{"compound": "α-NpNa2O4", "method": "r2SCAN", "cell volume V (Z = 2) [Å³]": 190.4}
{"compound": "calcium hafnate (CaHfO3)", "space_group": "R3c", "method": "SevenNet-0+D3(BJ) (machine-learned potential)", "cell volume V (hexagonal axes) [Å³]": 389.3, "number of formula units Z": 6}
{"compound": "RbAu2PSe4", "space_group": "I222", "method": "HSE06", "cell volume V (Z = 2) [Å³]": 494.7}
{"compound": "platinum (Pt)", "method": "LDA", "cell volume V (4 atoms) [Å³]": 58.81}
{"compound": "magnesium indium fluoride (MgIn2F4)", "space_group": "P42/mbc", "method": "r2SCAN+rVV10", "cell volume V [Å³]": 476.0, "number of atoms in the cell": 28}
{"compound": "calcium mercury fluoride (CaHgF3)", "space_group": "R3c", "method": "PBEsol", "cell volume V (hexagonal axes) [Å³]": 492.8, "number of formula units Z": 6}
{"compound": "Y3ZnGa2 intermetallic", "space_group": "P4/mmm", "method": "PBEsol", "cell volume V [Å³]": 131.3, "number of formula units Z": 1}
{"compound": "calcium tantalum nitride (Ca3TaN3)", "space_group": "Cmcm", "method": "PET-OMat-S (machine-learned potential)", "cell volume V [Å³]": 484.5, "number of atoms in the cell": 28}
{"compound": "Ti3IrCuIn3", "space_group": "P-6", "method": "HSE06", "cell volume V [Å³]": 140.4, "number of atoms in the cell": 8}
{"compound": "InGaTe2", "space_group": "R3m", "method": "PBE+D3(BJ)", "cell volume V (hexagonal axes) [Å³]": 389.4, "number of formula units Z": 3, "volume per atom [Å³]": 32.45}
{"compound": "zirconium indium selenide (ZrInSe)", "space_group": "P4/nmm", "method": "r2SCAN", "cell volume V (Z = 2) [Å³]": 131.2}
{"compound": "In5As2Sb3", "space_group": "Imm2", "method": "PBEsol", "cell volume V [Å³]": 635.1, "number of formula units Z": 2}
{"compound": "ZrYSbO6", "space_group": "P-31c", "method": "r2SCAN", "cell volume V (18 atoms) [Å³]": 239.4}
{"compound": "Fe2Ni6Ge", "space_group": "C2/m", "method": "r2SCAN", "cell volume V (Z = 2) [Å³]": 200.7, "volume per atom [Å³]": 11.15}
{"compound": "TaCoP", "space_group": "Pnma", "method": "r2SCAN", "cell volume V (12 atoms) [Å³]": 150.2}
{"compound": "ReO5P", "space_group": "C2/c", "method": "r2SCAN", "cell volume V (Z = 4) [Å³]": 336.6}